Al2La3NiO9 (P321) by r²SCAN+U → magnetic moment per formula unit 1.00 μB
alpha-SeSn (Pnma) by r²SCAN+rVV10 → magnetic moment per formula unit 0.00 μB
Ni3PdPt4 (I4/mmm) by BEEF-vdW (remark: another spin order may be lower) → magnetic moment per formula unit 4.13 μB
Au4Ho (I4/m) by vdW-DF3-opt2 (remark: 4f moments left out) → magnetic moment per formula unit 0.00 μB
PbSe2Sr (R-3m) by r²SCAN+rVV10 → magnetic moment per formula unit 0.00 μB
NiPd14Ag (Amm2) by r2SCAN → magnetic moment per formula unit 6.15 μB
AlO4Os (P2_1/c) by optPBE-vdW (remark: other calculations of this phase find no net moment) → magnetic moment per formula unit 0.63 μB
Co4Ni2Ru (Cm) by LDA (remark: another spin order may be lower) → magnetic moment per formula unit 6.37 μB
B2ReV2 (Pmmn) by r2SCAN → magnetic moment per formula unit 0.00 μB
Au3Pd2Pt2Rh (P2/m) by LDA (remark: doubtful) → magnetic moment per formula unit 0.00 μB
Cu3HfO4 (C2/m) by r2SCAN → magnetic moment per formula unit 0.00 μB
AgBiSe3Sn (P3m1) by r²SCAN+rVV10 → magnetic moment per formula unit 0.00 μB
Be8Ru3Ti (P3m1) by r2SCAN → magnetic moment per formula unit 0.00 μB
Cl4Hg5P2 (I-4) by r²SCAN+rVV10 → magnetic moment per formula unit 0.00 μB
AuCa2Co3 (R-3m) by WC (remark: another spin order may be lower) → magnetic moment per formula unit 3.75 μB
As3CsK2Zn3 (P-6m2) by HSEsol → magnetic moment per formula unit 0.00 μB